crystal & symmetry & method & density of states at the Fermi level [per eV per atom] \\
\hline
Fe4YSb2 & P4_2/mnm, No. 136 & r²SCAN & 0.55 \\
IrMnYGe2 & I-4m2, No. 119 & r²SCAN & 0.33 \\
Cu6PtPd12 & R-3, No. 148 & r²SCAN & 1.17 \\
V4Ti2Ge3C3 & C2/c, No. 15 & r²SCAN & 0.56 \\
Nb3Ir2In3 & P-62m & r²SCAN & 0.53 \\
Pd6Mn3Mg & P-1, No. 2 & r²SCAN & 0.33 \\
Mn2Ge & Pnma & r²SCAN & 0.61 \\
Cu5Pd5Ba2 & Pmmm, No. 47 & r²SCAN & 0.27 \\